Simulation summary

compound, symmetry, theory, remark, result
HfPaNa₂Te₄, "P2/m, No. 10", r2SCAN+rVV10, -, net magnetic moment per formula unit 2.55 μB
CrMnCoO₄, "Imma, No. 74", r2SCAN+U, -, net moment 4.00 μB/formula unit
LiCa2RuO6, I4/m, r2SCAN+D3(BJ)-ATM, another spin order may be lower, magnetic moment 1.00 μB/formula unit
Ba3NiO4, R-3c, r2SCAN, -, net moment 2.0 μB per formula unit
PtFeSb, "P-62m, No. 189", r2SCAN, another spin order may be lower, total magnetic moment per formula unit 2.90 μB
FeW₃V₄, "P4/mmm, No. 123", r2SCAN, -, net magnetic moment per formula unit 0.00 μB
MoVS2Se2, P-6m2, HSE06+D3(BJ), -, net moment 1.02 μB/formula unit
NbTaTi₂C₄, "P2/c, No. 13", r2SCAN, -, magnetic moment per formula unit 0.00 μB
Bi₃Sr, "I4/mmm, No. 139", r2SCAN, -, total magnetic moment 0.00 μB/formula unit
ZrTiCu2, P4/mmm, PBE, -, magnetic moment 0.90 μB per formula unit
PdMn₂Ba₂Sb₄, "P4mm, No. 99", r2SCAN, -, total spin moment 0.00 μB per formula unit
NpMg₅N₅, "C2/m, No. 12", r2SCAN, -, net magnetic moment 0.00 μB per formula unit
Bi₂ZnZr, "Cmc2₁, No. 36", r2SCAN+rVV10, -, net magnetic moment 0.00 μB/formula unit
InTeI, P21/c, rev-vdW-DF2, -, magnetic moment 0.00 μB per formula unit
PtLi₂H₄, "I4/mmm, No. 139", r2SCAN, -, total magnetic moment 0.00 μB per formula unit
IBrCl2, C2/m, r2SCAN+D4, -, magnetic moment 0.00 μB per formula unit
Ba2HfMnO6, Fm-3m, HISS, not the ground state, magnetic moment per formula unit 3.0 μB
PuLa₂S₅, "Pnma, No. 62", r2SCAN, -, magnetic moment 4.0 μB/formula unit
Co₅Li, "P-62m, No. 189", r2SCAN, -, total spin moment 8.6 μB/formula unit
Mn₂ScBa₃O₉, "P-3m1, No. 164", PBEsol, not the ground state, magnetic moment 5.00 μB/formula unit
BiAsO3, P21/m, r2SCAN+rVV10, -, net magnetic moment 0.00 μB per formula unit
RuLuH₃, "Cmcm, No. 63", r2SCAN, -, total spin moment per formula unit 0.00 μB
ZrCu₂Cs₂S₄, "P4₂/mcm, No. 132", r2SCAN, -, total spin moment 0.00 μB per formula unit
BP₃N₆, "P6₃/m, No. 176", r2SCAN, -, magnetic moment per formula unit 0.00 μB